Calculated properties

We ran r²SCAN+rVV10 with HSE06 band edges on lanthanum yttrium oxide (100) on monoclinic alumina(100) and found that its VBO (LaYO3 − Al2O3) is 0.465 eV and its CBO (LaYO3 − Al2O3) is 0.183 eV. When MgO2H2(0001) on hafnium disulfide (0001) is calculated with r²SCAN+rVV10 with HSE06 band edges, the VBO (MgO2H2 − HfS2) is 0.67 eV and the CBO (MgO2H2 − HfS2) is 5.37 eV. We ran r²SCAN+rVV10 with HSE06 band edges on germanium(110) on lithium peroxide (10-10) and found that its VBO (Ge − LiO) is 1.80 eV and its CBO (Ge − LiO) is -1.89 eV. We ran r²SCAN+rVV10 with HSE06 band edges on Fm-3m PbSe(110) on Pnma GeSe(001) and found that its VBO (PbSe − GeSe) is -0.127 eV.